First-principles data

BiNi₂Y₅ (101) (space group I4/mcm), Y termination above Y and Ni and, on the other side, Y termination above Ni | r2SCAN meta-GGA | average surface energy: 1.07 J m-2 | mean direction-averaged surface stress (tensile positive): 0.6 N/m
Ti8CuSb2 (space group C2/m) | r2SCAN meta-GGA | worst-axis ρ0λ: 45.5 ×10⁻¹⁶ Ω m²
SrZnBiF (space group P4/nmm) | r2SCAN meta-GGA | cell length a: 4.369 angstrom | lattice parameter c: 9.545 angstrom | mass density: 6.946 g/cm³ | average nearest-neighbor distance: 2.666 angstrom | shortest bond length from Sr to its first coordination sphere: 2.530 angstrom | first-shell Sr bond distance (max.): 2.530 angstrom
amorphous In51Si29Zn15Ga5 oxide | r2SCAN+rVV10 (remark: a learned potential made the glass) | ρ: 5.287 g/cm³ | modulus of elasticity: 102.034 GPa | average number of nearest neighbors per cation: 4.902 | mean bond length ⟨d⟩: 1.998 angstrom | formation energy relative to the pure elements: -2.154 eV per atom
Pd₃Mg₄ (space group R3̄) | r2SCAN meta-GGA | average Bader volume per Mg atom: 6.0 Å^3 | average Bader volume per Pd atom: 30.2 Å^3
HfNiBC (space group P4/nmm) | r2SCAN meta-GGA | imaginary part of the dielectric constant due to interband transitions at 3 eV: 11 | imaginary part of the dielectric constant due to interband transitions at 5 eV: 9.1
Al₃NiY₈ (space group P6₃mc) | r2SCAN meta-GGA | calculated band-gap energy: 0.0 eV
Pd₂BiLiO₄ (space group P4/nmm) | r2SCAN meta-GGA | pressure coefficient of the band gap dE_g/dP: -27.2 meV/GPa | calculated slope of Eg versus the natural logarithm of volume: 2.21 eV | calculated logarithmic volume derivative of the minimum direct bandgap: 1.00 eV | bulk modulus B: 81.4 GPa
MgGeN₂ (space group I4̄2d), Mg vacancy | r2SCAN with HSE06 band edges (remark: further charges may be stable) | (-2/-1) charge transition level above the VBM: 2.10 eV | (-2/-1) charge transition level below the CBM: 1.86 eV
Al₅P₃NSb (space group R3m) | SevenNet-0 (machine-learned potential) | bulk modulus B0: 83 GPa
FePd5S (space group P4/mmm) | r2SCAN with spin–orbit coupling | mL(Fe) with spins along the c direction: 0.060 Bohr magnetons
Mg₆Ca₇Si₁₄ (space group P6/mmm) | r2SCAN meta-GGA | shear modulus: 40.7 GPa | modulus of elasticity: 98.1 GPa | Poisson's ratio: 0.21 | mass density: 2.24 g/cm³ | bulk modulus B: 53.6 GPa | AU: 0.17
Ni3C (space group Pnma) | r2SCAN meta-GGA | volume-normalised absorption cross-section of a small spherical particle in water over 400–700 nm: 18 μm²/μm³ | volume-normalised absorption cross-section of a small spherical particle in water over 700–1350 nm: 4.4 μm²/μm³
TmCsS₂ (space group R3̄m), Tm vacancy, optimal growth conditions for forming the defect | r2SCAN+rVV10 with HSE06 band edges (remark: further charges may be stable) | defect formation energy at mid-gap: 3.11 eV
Sr₂ZnO₆H₆ (space group P2₁/c), holes | r2SCAN with spin–orbit coupling (remark: The holes are so heavy that they may hop rather than move in bands, which the calculation assumes) | maximum S²σ/τ at 300 K: 7.1 ×10¹⁰ W/(m K² s)
Ba8Nb7O24 (space group P-3m1), (10-12) surface | PET-MAD, on structures that it relaxed and DFT didn't (remark: on (10−12), C next to Nb, H to Ba and Nb) | dissociative adsorption barrier of gas-phase CH₄ (MLIP, on MLIP-relaxed structures): 0.404 eV | MLIP activation barrier Ea for dissociation of adsorbed CH₄ at MLIP-optimized geometries: 0.98 eV | MLIP transition-state energy for CH₄ dissociation on MLIP-relaxed structures: 0.40 eV | CH₄ dissociation final-state energy EFS (adjacent fragments, ML potential energies and geometries): -0.37 eV